Computed values

Within HSE06 hybrid DFT, W2Se3S (P63/mmc) is found to have a calculated direct gap Eg^dir of 1.78 eV. Within HSE06 hybrid DFT, Na3HoCl6 (P21/c) (remark: 4f levels left out) is found to have a calculated direct gap Eg^dir of 6.80 eV. MgHgS2 (P-4m2) was studied in r2SCAN meta-GGA, where its calculated direct gap Eg^dir equals 1.52 eV and its calculated E_gap with SO coupling equals 1.51 eV. Ba2CrTaS6 (Fm-3m) was studied in r2SCAN meta-GGA, where its calculated direct gap Eg^dir equals 0.76 eV and its calculated E_gap with SO coupling equals 0.63 eV.